Simulation summary

Within vdW-DF-C09, tetragonal Ag2CdZrS4 (I-42m, tetragonal) ((100) in-plane biaxial strain of -1.5%) is found to have a volume of 24 Å³ per atom.
Within r²SCAN with HSE06 band edges, interstitial O in orthorhombic MoO3 (Pna21, orthorhombic) (defect formation energy minimized over growth conditions) (remark: further charges may be stable) is found to have a formation energy with Fermi level at valence band top (charge 0) of 2.98 eV, a formation energy with Fermi level at valence band top (charge -1) of 5.94 eV and a formation energy with Fermi level at valence band top (charge -2) of 7.50 eV.
Within PET-OMat-S+D3(BJ) (machine-learned potential), Pt4Ag2Se5S (Cm) is found to have a shear modulus (Hill average) of 25.27 GPa, a Young's modulus (Hill average) of 68.25 GPa, a highest zone-centre vibration of the computed cell of 330.2 cm⁻¹, an energy of mixing from Pt2AgSe3 and Pt2AgS3 in the P-3m1 structure of 3.280 meV/atom, a Poisson's ratio (Hill average) of 0.350 and a longitudinal speed of sound in a polycrystal of 3.304 km/s.
Within PBEsol + SOC, orthorhombic LaSn2 (Cmmm, orthorhombic) is found to have a plasma energy (a) of 4.6 eV, a plasma energy (b) of 3.8 eV and a plasma energy (c) of 3.9 eV.
rhombohedral CaGa2As2 (R-3m, rhombohedral) was studied in r²SCAN + SOC (remark: The undoped crystal's own electrons and holes change the coefficient by 10 μV/K or more up to 10¹⁹ per cm³ at 600 K and up to 10¹⁹ at 900 K, and the second set's often at heavier doping and lower temperature too. Those values hang on the gap, and on giving electrons and holes the same relaxation time. r2SCAN usually makes a gap too narrow. HSE06 gives these bands a gap of 0.38 eV), where its undoped conductivity over relaxation time (600 K) equals 0.68 ×10¹⁸ per Ω m s and its undoped conductivity over relaxation time (900 K) equals 2.1 ×10¹⁸ per Ω m s.
Within r²SCAN, orthorhombic Sc2AlSn2 (Immm, orthorhombic) is found to have a mean Bader basin volume (Sc) of 13.3 Å³, a mean Bader basin volume (Al) of 18.5 Å³ and a mean Bader basin volume (Sn) of 33.8 Å³.
tetragonal Li2CdI4 (I-4, tetragonal) was studied in r²SCAN+rVV10, where its vibrational free energy (50 K) equals 22 meV/atom, its vibrational free energy (100 K) equals 13 meV/atom, its vibrational free energy (200 K) equals -18 meV/atom, its vibrational free energy (298 K) equals -60 meV/atom, its vibrational free energy (600 K) equals -233 meV/atom and its vibrational free energy (1000 K) equals -521 meV/atom.
Within r²SCAN, cubic BaCa3Pd (Pm-3m, cubic) is found to have a formation energy of -0.3 eV per atom.
monoclinic Ga2AlP2As (Cm, monoclinic) was studied in GGA-PBEsol, where its mean electronic relative permittivity equals 10.54 and its long-wavelength refractive index (mean over directions) equals 3.246.
PdInTiTe3 (P21/m) was studied in r²SCAN+rVV10, where its field gradient Vzz (Pd) equals -4.25 ×10²¹ V/m², its field gradient's asymmetry (Pd) equals 0.28, its quadrupole coupling size (Pd) equals 67.9 MHz, its highest NQR line (Pd) equals 20.1 MHz, its field gradient Vzz (In) equals 3.52 ×10²¹ V/m² and its field gradient's asymmetry (In) equals 0.10.
Within r²SCAN+U, monoclinic Ni2Co(PO4)2 (P21, monoclinic) is found to have an elastic constant (C11) of 176 GPa, an elastic constant (C12) of 65.9 GPa, an elastic constant (C13) of 80.2 GPa, an elastic constant (C22) of 226 GPa, an elastic constant (C23) of 78.9 GPa and an elastic constant (C33) of 172 GPa.
Within GGA-PBEsol, Nb substituting for Co in delafossite PdCoO2 (R-3m) (1 in 7) is found to have a substitution energy of -2.6 eV.
Within r²SCAN+U, monoclinic Zn2Ni3O8 (C2/m, monoclinic) (600 K) is found to have a frequency below which heat is carried (50%) of 73 cm-1 and a frequency below which heat is carried (90%) of 267 cm-1.
Within LAK, Mg2Ti2Ir2InAl (P-4m2) (+1% biaxial strain in the (001) plane, other dimensions held) is found to have a hole mass (harmonic mean over directions) of 0.658 m_e and a median energy of the optical transitions of 2.793 eV.
tetragonal KZn2Ge2 (I4/mmm, tetragonal) was studied in r²SCAN, where its mean interband ε2 from 800 to 2500 nm equals 6.2.
ABW-type CsAlSiO4 (300 K) was studied in r²SCAN, where its isochoric heat capacity equals 1.73 MJ/(m³ K).
Within r²SCAN, tetragonal SrCuAgSi2 (I-4m2, tetragonal) is found to have a nearest neighbours (Si–Si) of 2.38 Å, a nearest neighbours (Ag–Si) of 2.54 Å, a nearest neighbours (Cu–Si) of 2.54 Å and a nearest neighbours (Sr–Si) of 3.26 Å.
Within r²SCAN, AgCuF6 (P312) (+1.2% shear strain between [1-100] and [0001]) is found to have a reflectance at 589 nm of 40.02 %, a refractive index at 589 nm of 1.834, an extinction coefficient at 589 nm of 2.049, a refractive index at 193 nm of 0.783 and an extinction coefficient at 193 nm of 0.191.
Rh replacing Ge in rhombohedral GeTe was studied in r²SCAN+rVV10 with HSE06 band edges (remark: further charges may be stable), where its transition level above valence band (0/-3) equals 0.25 eV and its transition level below conduction band (0/-3) equals 0.48 eV.
monoclinic AgScP2O7 (C2, monoclinic) was studied in r²SCAN, where its bulk over shear modulus equals 2.74, its longitudinal sound speed equals 6.96 km/s, its transverse sound speed equals 3.45 km/s, its mean sound speed equals 3.87 km/s, its Debye temperature equals 502 K and its minimum lattice thermal conductivity equals 1.5 W/(m K).
Re on W's site in amorphous WO3 (mean over sites) was studied in HSE06 (remark: this method missed its lab check; a learned potential made the glass; only 2 of 6 sites gave a value), where its vertical level above valence band (charge 0 to -1) equals 3.59 eV and its vertical level below conduction band (charge 0 to -1) equals 0.00 eV.
Sc2GeP (Cmcm) was studied in r²SCAN, where its mean interband ε2 from 800 to 2500 nm equals 15.
monoclinic La7Pt5 (C2/m, monoclinic) was studied in r²SCAN, where its permittivity at 633 nm (ε1) equals -6.5 and its permittivity at 633 nm (ε2) equals 13.
Within r²SCAN, trigonal InAl5P3N3 (P3m1, trigonal) is found to have a lowest optical phonon at the zone centre (negative if imaginary) of 54.05 cm⁻¹.
Within GGA-PBEsol, rhombohedral Mg3Hg4Se2Te5 (R3m, rhombohedral) (-1.6% [0001] uniaxial strain) is found to have an energy relative to the unstrained cell of 1.253 meV/atom and a uniaxial stress, positive in tension of -0.766 GPa.
Within r²SCAN+rVV10 and r²SCAN, orthorhombic BaHgSe2 (Pmc21, orthorhombic) is found to have a largest longitudinal e of 0.42 C/m², a largest longitudinal d of 11.9 pC/N, a largest shear d of 23.6 pC/N, a size of hydrostatic d of 4.4 pC/N, a largest longitudinal g of 84.7 mV m/N and a largest thickness coupling k2 of 2.3 %.
Within LDA, the (1 1 0) face of cubic K2MnH6 (Fm-3m, cubic) (t_film = 11.4 Å) (remark: doubtful: it includes the strain energy of another functional's geometry) is found to have a surface energy of 0.2 J/m².
Within r²SCAN, ZrTi3Cr2Mn6 (P3m1) is found to have a volume of 15 Å³ per atom.
Within r²SCAN, monoclinic HfTiNb2C4 (P2/m, monoclinic) is found to have a colour CIELAB (L*) of 65, a colour CIELAB (a*) of 1, a colour CIELAB (b*) of -10 and a colour CIELAB (C*) of 10.
the a-Si0.9Al0.1O1.67N0.19/InP interface was studied in dielectric-dependent PBE0 (remark: a learned potential made the glass; this method failed its lab check), where its theoretical insulator gap equals 8.093 eV.
rhombohedral CaGa2O(BO3)2 (R32, rhombohedral) was studied in HSE06, where its theoretical band gap equals 5.8 eV.
Within r²SCAN shifted to the HSE06 gap, KAsO3 (Pbcn) is found to have a refractive index at 589 nm (along a) of 1.70, a refractive index at 589 nm (along b) of 1.67 and a refractive index at 589 nm (along c) of 1.63.